La3Ni2N6 (space group I4/mmm) | DFT-PBEsol | unit-cell volume (Z = 2): 284.7 Å³ | volume per atom: 12.94 Å³
Ni5O8 (space group C2/m) | DFT-r2SCAN | unit-cell volume (Z = 2): 242.6 Å³
NbSnSSe3 (space group P3m1) | rev-vdW-DF2 | unit-cell volume (Z = 1): 135.9 Å³
TaWCu6 (space group P-6m2) | EAM (force field) | unit-cell volume: 99.61 Å³ | number of atoms in the cell: 8 | volume per atom: 12.45 Å³
Y3PtZn2 (space group P4/mmm) | PET-OMat-S (machine-learned potential) | unit-cell volume (6 atoms): 133.9 Å³
Na3NiF6 (space group P21/c) | r2SCAN+rVV10 | unit-cell volume: 236.2 Å³ | number of formula units Z: 2 | volume per atom: 11.81 Å³
NbNi14Al (space group P4/mmm) | DFT-r2SCAN | unit-cell volume (16 atoms): 176.5 Å³
MgY2B6 (space group P6/mmm) | DFT-PBEsol | unit-cell volume (Z = 1): 100.3 Å³ | volume per atom: 11.15 Å³
Ga2NAs (space group R3m) | DFT-PBE | unit-cell volume (hexagonal axes, Z = 6): 426.0 Å³
Al2W3O12 (space group Pbcn) | optB88-vdW | unit-cell volume (Z = 4): 1058 Å³
InGaTeO6 (space group P42nm) | HSE06+D3 | unit-cell volume: 199.6 Å³ | number of atoms in the cell: 18
TiPt2Al5 (space group I4/mmm) | HSE12 | unit-cell volume (Z = 2): 240.9 Å³
Fe2PtPdNi2 (space group P2/m) | EAM (force field) | unit-cell volume (6 atoms): 74.11 Å³ | volume per atom: 12.35 Å³
Sm2C2Te (space group C2/m) | DFT-HSE06 | unit-cell volume (Z = 2): 211.2 Å³
Ti2TaP6SeO24 (space group R3) | r2SCANh | unit-cell volume (hexagonal axes): 2666 Å³ | number of atoms in the cell: 204
AlB5P6 (space group Amm2) | PBE+D3(BJ) | unit-cell volume: 390.8 Å³ | number of atoms in the cell: 24 | volume per atom: 16.28 Å³